Computed values

Zn<sub>4</sub>MnTe<sub>5</sub> (Cm, no. 8)
functional: r²SCAN+rVV10
elastic modulus c<sub>11</sub>: 88.1 GPa
elastic modulus c<sub>12</sub>: 27.5 GPa
elastic modulus c<sub>13</sub>: 35.1 GPa
elastic modulus c<sub>22</sub>: 83.1 GPa
elastic modulus c<sub>23</sub>: 37.5 GPa
elastic modulus c<sub>33</sub>: 79.0 GPa

alpha-Mg<sub>2</sub>P<sub>2</sub>O<sub>7</sub>
functional: r2SCAN meta-GGA
elastic modulus c<sub>11</sub>: 245 GPa
elastic modulus c<sub>12</sub>: 85.9 GPa
elastic modulus c<sub>13</sub>: 68.0 GPa
elastic modulus c<sub>22</sub>: 211 GPa
elastic modulus c<sub>23</sub>: 71.8 GPa
elastic modulus c<sub>33</sub>: 182 GPa